Computed values

Crystal, Space group, Functional, Result
Al4Te2SeS, #160, PET-OMAD-S+D3(BJ) (machine-learned potential), cell volume V (hexagonal axes) 602.8 Å³; number of atoms in the cell 24; volume per atom 25.12 Å³
Pb5C4Ge, R3m, rev-vdW-DF2, "cell volume V (hexagonal axes, 30 atoms) 642.1 Å³"